Calculations on monoclinic C16H28CuN2O2 [#15] with vdW-DF-cx yield a highest spin moment of any atom of 0.496 Bohr magnetons.
With DFT-r2SCAN, we obtain for cubic FeBiO3 [#221] (remark: not the ground state) a highest spin moment of any atom of 3.887 Bohr magnetons. Measurements on FeBiO3 (R3c) find an ordered moment of 3.8 μB (for Fe, approximate).
With PBEsol+SOC, we obtain for monoclinic MnBr2 [#12] a highest spin moment of any atom of 4.382 Bohr magnetons and a maximum on-site orbital magnetic moment (absolute value) of 0.012 Bohr magnetons. In the lab, MnBr2 (CdI2 type, P-3m1) shows an ordered moment of 5 μB (for Mn).
With HISS, we obtain for orthorhombic K2CuC2O6 [#43] (pressurized to 9 GPa) a highest spin moment of any atom of 0.772 Bohr magnetons.
Calculations on orthorhombic CuSiO3 [#51] (ε_biax = +1% in the (001) plane, all other strains zero) with RS-DDH (remark: not the ground state) yield a highest spin moment of any atom of 0.780 Bohr magnetons.
Calculations on tetragonal CaMnSb2 [#129] ((001) in-plane biaxial strain of +3%) with DFT (LDA) yield a highest spin moment of any atom of 3.533 Bohr magnetons.
Calculations on rhombohedral NiSnF6 [#148] (-2% [0001] uniaxial strain) with DFT-HSE06 yield a highest spin moment of any atom of 1.817 Bohr magnetons, a strain-induced change in total energy of 0.992 meV atom⁻¹ and a uniaxial stress σ (positive in tension) of -1.115 GPa.
With r2SCAN-L, we obtain for trigonal LiRuF6 [#149] ((0001) in-plane biaxial strain of +1.2%) a highest spin moment of any atom of 2.082 Bohr magnetons, a strain-induced change in total energy of -0.097 meV atom⁻¹ and a mean biaxial stress (tension positive) of 0.796 GPa.
Calculations on rhombohedral BaCoS2O8 [#148] with WC yield a highest spin moment of any atom of 2.617 Bohr magnetons.
Calculations on cubic ordered K0.5Rb0.5UO3 [#225] (+3% [111] uniaxial strain) with HLE16 yield a highest spin moment of any atom of 1.421 Bohr magnetons and a median of the optical transition energies of 4.144 eV.
With LDA (VWN), we obtain for tetragonal UAuP2 [#139] (remark: doubtful) a highest spin moment of any atom of 0.000 Bohr magnetons.
With DD-r2SCANH, we obtain for trigonal CsScMnI6 [#149] a highest spin moment of any atom of 4.597 Bohr magnetons.
With LAK, we obtain for rhombohedral BaNiS2O8 [#148] a highest spin moment of any atom of 1.765 Bohr magnetons.
Calculations on cubic Cs2RuI6 [#225] with HSE12s yield a highest spin moment of any atom of 1.767 Bohr magnetons.
With DFT-r2SCAN, we obtain for Co3Sn2 [C2/m] a highest spin moment of any atom of 1.617 Bohr magnetons.
Calculations on orthorhombic LuVPO [#51] ((100) in-plane biaxial strain of +2%) with BEEF-vdW yield a highest spin moment of any atom of 2.208 Bohr magnetons.
Calculations on hexagonal VSe [#194] (ε = +2.4% along [1-100], all other strain components zero) with DFT-HSE06 (remark: not the ground state) yield a highest spin moment of any atom of 2.744 Bohr magnetons.
With TASK, we obtain for trigonal BaMnOsO6 [#149] a highest spin moment of any atom of 3.085 Bohr magnetons.
Calculations on rhombohedral RbCoF6 [#166] with DFT-HSE06 yield a highest spin moment of any atom of 1.713 Bohr magnetons.
Calculations on monoclinic Ag3ReF7 [#8] with TM yield a highest spin moment of any atom of 2.429 Bohr magnetons.
With rVV10, we obtain for a S-for-I substitution (SI) in rhombohedral CaI2 [#166] (1 in every 24 substituted) (remark: doubtful: differences from other cells or methods may come from unequal k-meshes, smearings or other settings) a highest spin moment of any atom of 0.565 Bohr magnetons.
With BLYP, we obtain for rhombohedral FeAuF6 [#148] ((10-10) in-plane biaxial strain of +1.6%) a highest spin moment of any atom of 3.757 Bohr magnetons.
Calculations on orthorhombic NaCrHfO4 [#26] with DFT-r2SCAN yield a highest spin moment of any atom of 2.910 Bohr magnetons.
With DFT-HSE06, we obtain for MgCrF5 [C2/c] a highest spin moment of any atom of 2.856 Bohr magnetons.